Calculated properties

Q: What does PET-MAD-S 1.6 (machine-learned potential) give for CdS₂Zn in Pmc2₁?
A: The unit cell volume (8 atoms) is 178.4 Å³.